Calculated properties

ordered Ba1.5Ca0.5Si (Ibam); HSE; calculated min. direct gap: 0.34 eV; calculated SOC-corrected band gap: 0.34 eV; calculated lowest direct energy gap with spin–orbit effects: 0.34 eV
Ru2Al2Si (I4/mmm); r²SCAN; mass density: 7.20 g/cm^3; formation energy with respect to competing phases: 80 meV atom⁻¹; cohesive energy per atom: 5.56 eV/atom; Fermi-level density of states: 0.13 per eV per atom
Ra4Pb3Sn (Pmm2); r²SCAN; magnetic moment per atom: 0.00 μ_B/atom
LaRuBN (P4/nmm); PBEsol+DMFT; maximum PM-phase persistent d-shell moment: 0.143 Bohr magnetons; largest instantaneous d-shell magnetic moment: 1.530 Bohr magnetons; quasiparticle mass enhancement: 1.151
MgMoAu2 (P4/mmm); GGA-PBEsol; frequency of the lowest Γ-point optical mode (negative values denote imaginary frequencies): 76.70 cm⁻¹
Hg4Mg2SeTe5 (Cm); r²SCAN; hole conductivity effective mass (directional harmonic mean): 0.105 m₀
Ba2P7Br (P21/m); r²SCAN+rVV10; bandgap pressure coefficient αP: -109 meV/GPa; calculated dE_g/d ln V: 3.79 eV; calculated dE_g^dir/d ln V: 3.29 eV; modulus of hydrostatic compression: 34.6 GPa
SrErNiH5 (P21/m); r²SCAN; mass density: 6.07 g/cm^3; formation energy with respect to competing phases: 32 meV atom⁻¹
VPt5Ni6 (Immm); r²SCAN; frequency of the lowest Γ-point optical mode (negative values denote imaginary frequencies): 90.20 cm⁻¹
W3NbSe8 (P-6m2); LDA; DOS near EF (about ±0.4 eV): 0.235 states/eV per atom
BaCoSb2 (Cmcm); r²SCAN+rVV10; average volume of barium atoms by Bader partitioning: 26.4 Å3; average volume of cobalt atoms by Bader partitioning: 15.9 Å3; average volume of antimony atoms by Bader partitioning: 30.9 Å3
BaYMnO4 (Pnma); r²SCAN+U; average volume per atom: 13.7 A^3/atom
La4N2S3 (C2/m), electrons; HSE06 + spin-orbit coupling; absolute Seebeck coefficient S(T = 600 K) at doping level N = 1e+18 cm⁻³: -626 uV/K; absolute Seebeck coefficient S(T = 600 K) at doping level N = 1e+19 cm⁻³: -428 uV/K; absolute Seebeck coefficient S(T = 600 K) at doping level N = 1e+20 cm⁻³: -231 uV/K; absolute Seebeck coefficient S(T = 600 K) at doping level N = 1e+21 cm⁻³: -53 uV/K
CaY2Te4 (P2/m); perturbation theory (r²SCAN); electronic dielectric constant supplied to AMSET: 7.3
Y3TiAl2O9 (P-3m1), on the lattice of La3TiAl2O9; PBEsol+DMFT; calculated Eg: 0.28 eV
ScTiSbO6 (P-31c), point defect N_O, in the growth that favours it most; r²SCAN with HSE06 band edges (remark: further charges may be stable); defect formation energy at the valence band maximum (q = +2): 0.14 eV; defect formation energy at the valence band maximum (q = +1): 1.97 eV; defect formation energy at the valence band maximum (q = 0): 3.63 eV; defect formation energy at the valence band maximum (q = -1): 5.89 eV
RhCoRu2Ni2 (Cm), at 8 GPa; LDA; magnetic moment per atom: 0.22 μ_B/atom
V6Si5 (Ibam); r²SCAN; r.m.s. amplitude of vibration of vanadium parallel to the a axis at 298 K: 0.058 Å; b-axis RMS displacement of V at 298 K: 0.060 Å; √⟨u_c²⟩ of V at 298 K: 0.061 Å; r.m.s. amplitude of vibration of silicon parallel to the a axis at 298 K: 0.060 Å; b-axis RMS displacement of Si at 298 K: 0.060 Å; √⟨u_c²⟩ of Si at 298 K: 0.070 Å
Ba2AgSbO6 (I4/m), at 300 K; r²SCAN; lattice contribution to the thermal conductivity: 2.0 W/m-K; monoisotopic lattice thermal conductivity: 2.1 W/m-K; κ_lat (grain size 100 nm): 1.7 W/m-K; lattice thermal diffusivity αL: 0.86 mm²/s; volumetric heat capacity at constant volume: 2.37 MJ/(m³ K); heat-capacity-weighted anharmonic linewidth (% of frequency): 7.4
AgSn2GeTe4 (P2/m); r²SCAN+rVV10; elastic modulus c44: 36.8 GPa; elastic modulus c55: 38.6 GPa; elastic modulus c66: 28.3 GPa; elastic modulus c15: -15.6 GPa; elastic modulus c25: 16.8 GPa; elastic modulus c35: 2.1 GPa
Zr3Ge (Pm-3m); PET-MAD-S 1.6 (machine-learned potential); average volume per atom: 20.3 A^3/atom
Ti2PdC (P63/mmc); r²SCAN; unscreened Drude plasma energy: 3.94 eV; smallest principal Drude plasma energy ħω_p: 3.79 eV; lowest plasmon excitation energy: 10.85 eV; opaque-surface solar absorptance α_sol: 46 %; visible light transmittance of a 10 nm film: 28 %; spectral width of the hyperbolic regime: 0.00 eV
boron monoselenide (BSe) (R-3m), at 1 GPa; HSE03; calculated Eg^dir: 3.740 eV; hole conductivity effective mass (directional harmonic mean): 0.519 m₀
Cd2Ni3Si (R-3m); r²SCAN; frequency of the lowest Γ-point optical mode (negative values denote imaginary frequencies): 115.7 cm⁻¹
CaFeAsF (P4/nmm), at 600 K; r²SCAN; intragrain lattice thermal conductivity along a for a grain size of 100 nm: 3.3 W/m-K; lattice thermal conductivity along the b axis within a single 100 nm grain: 3.3 W/m-K; lattice thermal conductivity along the c axis within a single 100 nm grain: 1.3 W/m-K
BaSr2MoN4 (Pmn21); r²SCAN shifted to the HSE06 gap; static refractive index n(0): 2.30; high-frequency relative permittivity: 5.27; refractive index at 589 nm: 2.43; optical birefringence (λ → ∞): 0.037; refractive-index anisotropy at 589 nm: 0.047; Abbe number: 13
Mg8InGa2 (P-1); r²SCAN; ρλ product along the least favorable axis: 14.0 ×10⁻¹⁶ Ω m²
α-BaCu2Se2, point defect Mg_Cu, site 4c at 0.06 0.25 0.89, in the growth that favours it most; r²SCAN with HSE06 band edges (remark: further charges may be stable); energy of defect formation with the Fermi level at the gap centre: 1.46 eV
Ga5P3Se3 (Pmm2), at 300 K; r²SCAN; lattice contribution to the thermal conductivity: 12 W/m-K; monoisotopic lattice thermal conductivity: 13 W/m-K; κ_lat (grain size 100 nm): 6.0 W/m-K; lattice thermal diffusivity αL: 7.3 mm²/s; volumetric heat capacity at constant volume: 1.67 MJ/(m³ K); heat-capacity-weighted anharmonic linewidth (% of frequency): 0.77
Zr2Sn (I4/mcm); GGA-PBEsol; single-crystal elastic constant C33: 228.0 GPa; single-crystal elastic constant C44: 92.93 GPa; polycrystalline Poisson's ratio ν (Hill average): 0.238; longitudinal wave velocity of the polycrystalline aggregate: 5.250 km/s; aggregate shear-wave velocity VS: 3.079 km/s; θD from the mean sound velocity: 361.7 K
Y2CuAu3Ge4 (P-4m2); r²SCAN; yttrium 4d occupation number per atom: 2.1; occupied Y 4d band centre relative to EF: -2.82 eV; copper 3d occupation number per atom: 9.7; occupied Cu 3d band centre relative to EF: -3.23 eV; gold 5d occupation number per atom: 9.5; occupied Au 5d band centre relative to EF: -5.70 eV
ZrNi4 (C2/m); r²SCAN; DOS at the Fermi level: 0.90 per eV per atom